Crystal & Space group & Functional & Result \\
\hline
2H-gallium(III) arsenide & - & PET-OMAD-S (machine-learned potential) & cell volume V (Z = 2) 90.83 Å³ \\
niobium tin carbide MAX phase & - & DFT-r2SCAN & conventional cell volume (Z = 2) 127.4 Å³ \\
BaCO3 & R3m & OFR2 & cell volume V (hexagonal axes, Z = 3) 217.0 Å³; volume per atom 14.47 Å³ \\
I-copper tungsten sulfide & - & r2SCAN+rVV10 & volume of the conventional unit cell 293.9 Å³; number of formula units Z 2 \\